DFT results

compound, symmetry, method, remark, result
tetragonal CoNiS2, No. 115, SOGGA, not the ground state, total spin moment 1.32 μB/formula unit
orthorhombic Ni6Pt3Fe2Mn, No. 25, r2SCAN, another spin order may be lower, magnetic moment 15.82 μB/formula unit
trigonal CrCdInBr6, No. 149, mTASK, another spin order may be lower, net moment 3.00 μB/formula unit
rhombohedral AlIn3F6, No. 148, r2SCAN, -, net magnetic moment 0.00 μB per formula unit
tetragonal Pt6CrMo, No. 123, LDA, -, total spin moment 3.94 μB per formula unit
tetragonal Co5MnTi2B2, No. 127, PBE, -, total magnetic moment 5.13 μB/formula unit
tetragonal AuCoBaP, No. 129, r2SCAN, -, total magnetic moment per formula unit 0.7 μB
Cd2Ge2AsP3, C2, r2SCAN, -, net moment per formula unit 0.00 μB
trigonal PuAgNaCl6, No. 163, r2SCAN+U, -, total spin moment 4.00 μB/formula unit
triclinic VSn8Hg7Ag16Se32, No. 1, r2SCAN+rVV10, the magnetic order is undecided, total spin moment per formula unit 2.97 μB
Bi2SiO5, Cmc21, HSE06, -, net magnetic moment 0.00 μB per formula unit
orthorhombic Ni4GeP, No. 62, r2SCAN, -, magnetic moment per formula unit 0.00 μB
Sr8Bi8O19, P21/m, r2SCANh, -, magnetic moment 0.00 μB per formula unit
Mg2RuH6, C2/m, r2SCAN, -, magnetic moment per formula unit 0.00 μB
rhombohedral LuTlO2, No. 166, r2SCAN, -, net magnetic moment 0.00 μB per formula unit
tetragonal Co3Hf, No. 115, r2SCAN, -, net magnetic moment 3.98 μB/formula unit
orthorhombic GaOsNp, No. 74, PBE, -, total magnetic moment 0.00 μB/formula unit
CaMn2Ge2, I4/mmm, LDA, other calculations of this phase find no net moment, net moment per formula unit 3.62 μB
trigonal IrLiKBr6, No. 163, r2SCAN+rVV10, -, magnetic moment per formula unit 1.00 μB
LaCu2, P6/mmm, r2SCAN, -, total spin moment 0.00 μB/formula unit
RbFeTi3O8, Cm, r2SCAN+U, -, magnetic moment 0.00 μB/formula unit
trigonal AlNiCo7Ta3, No. 156, r2SCAN, another spin order may be lower, total spin moment 11.51 μB per formula unit
orthorhombic NiPdCoFe3, No. 38, PBEsol, another spin order may be lower, magnetic moment 10.38 μB per formula unit
triclinic TiAg2CsCl8, No. 2, r2SCAN+rVV10, -, net magnetic moment 0.00 μB per formula unit
rhombohedral InZn4Cu3Pd2, No. 166, r2SCAN, -, total magnetic moment per formula unit 0.00 μB
rhombohedral PdFeSr2O6, No. 148, r2SCAN, -, net magnetic moment 0.00 μB/formula unit
monoclinic NiCu2O2, No. 15, r2SCAN+U, -, total magnetic moment per formula unit 0.00 μB
tetragonal Rh2NpSi2, No. 139, PBE, -, total spin moment per formula unit 0.00 μB
tetragonal PaAcO4, No. 88, r2SCAN, -, magnetic moment 0.00 μB/formula unit
orthorhombic RuMn2O4, No. 64, PBE+U, -, total spin moment 0.00 μB per formula unit
monoclinic Pb4Li4YGdCa2, No. 12, HSE06, another spin order may be lower, magnetic moment 7.11 μB/formula unit
rhombohedral manganese phosphorus triselenide, No. 148, LDA, not the ground state, net magnetic moment 4.52 μB per formula unit